the calcium digermanide–InGaAs2(110) interface was studied in r2SCAN with HSE06 band edges (remark: this method failed a lab check: a barrier's change between two contacts on one III–V crystal; this method failed a lab check: a barrier's change between two nitrides or other such compounds on Si or Ge), where its Schottky barrier to the conduction band equals -0.39 eV and its Schottky barrier to the valence band equals 0.91 eV.

Within PBEsol, Be2SnZn2Te5 in Imm2 (remark: without LO-TO splitting) is found to have a highest Γ-point phonon frequency of 489 cm⁻¹.

α-HgI2 was studied in r2SCAN+rVV10 shifted to the HSE06 gap, where its static refractive index n(0) equals 2.34, its ion-clamped dielectric constant equals 5.48, its optical constant n at 589 nm equals 2.65, its static electronic birefringence equals 0.053, its refractive-index anisotropy at 589 nm equals 0.036 and its direct-transition absorption onset at α = 1 × 10⁴ cm⁻¹ equals 2.09 eV. Measurements on it find a refractive index of 2.45 (at 589 nm, lower of two listed values) and a size of the birefringence of 0.293 (tetragonal, at 589 nm).

Fe substituting for Ag in chalcopyrite AgAlS2 in I-42d (1 in 8) was studied in HSE06, where its theoretical widest band gap in the vicinity of the Fermi level equals 1.303 eV, its theoretical electronic gap between occupied and empty levels equals 1.247 eV, its net spin magnetization integrated over the cell equals 3 μ_B and its largest atomic spin magnetic moment equals 2.805 μ_B. As measured, undoped AgAlS2 (chalcopyrite, I-42d) has a band gap of 3.13 eV.